formula; symmetry; system; method; remark; result
MnFeGe; Pmmn; +2.4% biaxial strain in the (001) plane; PBEsol+SOC; -; "density of states within about 0.2 eV of the Fermi energy 0.588 states/eV per atom; largest local spin magnetic moment μ_spin 2.802 Bohr magnetons; maximum on-site orbital magnetic moment (absolute value) 0.063 Bohr magnetons"
Ti2TaCo; Ama2; on the lattice of Ti2TaIr; GGA-PBEsol; -; density of states within about 0.2 eV of the Fermi energy 1.247 states/eV per atom
Sc4CSe3; Cmmm; -; HSE; -; density of states within about 0.2 eV of the Fermi energy 0.263 states/eV per atom
Pt5Rh; P-62m; -; r²SCAN; doubtful; "density of states within about 0.2 eV of the Fermi energy 1.841 states/eV per atom; intraband plasma energy for polarisation parallel to the basal plane 7.413 eV"
FeGaPb; F-43m; -; rSCAN; not the ground state; "density of states within about 0.2 eV of the Fermi energy 0.605 states/eV per atom; average band velocity magnitude at EF 6.599 10⁵ m/s; spin polarisation near the Fermi level -39.54 %; largest local spin magnetic moment μ_spin 2.445 Bohr magnetons"
VMo3; Fm-3m; -; optB86b-vdW; -; "density of states within about 0.2 eV of the Fermi energy 0.550 states/eV per atom; average band velocity magnitude at EF 6.377 10⁵ m/s"
Au3Cu; Pm-3m; +2% biaxial strain in the (110) plane, other dimensions held; DFT-LDA; doubtful; "density of states within about 0.2 eV of the Fermi energy 0.338 states/eV per atom; average band velocity magnitude at EF 8.392 10⁵ m/s"
SrNiCoSn2; P4/nmm; +1% biaxial strain in the (001) plane; r²SCAN; -; "density of states within about 0.2 eV of the Fermi energy 0.819 states/eV per atom; E_strain 0.898 meV/atom; average in-plane normal stress (+ tensile, − compressive) 0.871 GPa"